First-principles data

r²SCAN run on MgNi2O3 (Fm-3m) finished: net moment = 0.00 μB per formula unit
r²SCAN run on GdNbO4 (I41/a) (remark: other calculations of this phase find no net moment) finished: total spin moment = 7.00 μB per formula unit
r²SCAN run on Sr2BiVO6 (Cmc2_1) finished: net magnetic moment = 0.00 μB per formula unit
GGA-PBEsol run on TiMoRe (P-3m1) finished: total spin moment per formula unit = 0.00 μB
r²SCAN run on Mn5Pt5Sb4 (I-4) (remark: the magnetic order is undecided) finished: magnetic moment per formula unit = 0.00 μB
r2SCAN+rVV10 run on Hf5Ge3B (P6_3/mcm) finished: total spin moment per formula unit = 0.00 μB
GGA-PBEsol run on Co3AgNi4 (P4/mmm) (remark: another spin order may be lower) finished: magnetic moment = 7.48 μB per formula unit
r²SCAN run on Na3NbO4 (P4122) finished: total spin moment = 0.00 μB/formula unit